Calculated properties

formula, space group, method, result
NaAsF6, R-3, r2SCAN+rVV10, volumetric mass density 3.46 g/cm³; E_compound − E_competing phases -187 meV atom⁻¹; cohesion energy 3.81 eV/atom
P2N7H12Br, P-1, r2SCAN+rVV10 shifted to the HSE06 gap, refractive index n at 40° from [010] (λ = 589 nm) 1.65; refractive index at 589 nm at 22° to the c axis 1.67; refractive index n at 57° from [010] (λ = 589 nm) 1.72